Compound, Symmetry, System, Theory, Result
SrPd₂Ge₂, No. 139, -, r2SCAN meta-GGA, superconducting energy gap 0.51 meV; relative spread of SC gap values 50 %; London penetration length 48 nm; SC coherence length (ξ) 150 nm; electronic heat capacity coefficient renormalised by electron-phonon coupling 11 mJ/(K² mol of formula units); N_↑(EF) + N_↓(EF) 0.53 per eV per atom
C₁₈H₂₀N₄NiO₆, No. 2, "(001) face, H-terminated, with H, C, H, N, 2 C, CH, 2 C and N beneath, from the bulk band edges", r2SCAN+rVV10, conduction band minimum below the vacuum level 0.22 eV
HfNiIr, Cmcm, -, r2SCAN meta-GGA, volume-specific absorption cross-section σ_abs/V of a small sphere in H₂O (400–700 nm) 11 μm²/μm³; volume-specific absorption cross-section σ_abs/V of a small sphere in H₂O (700–1350 nm) 4.2 μm²/μm³
Ca₂CrNi₃P₄, No. 115, -, r2SCAN meta-GGA, MFA critical temperature Tc 644 K; Weiss temperature θW 644 K; magnon band width 392 meV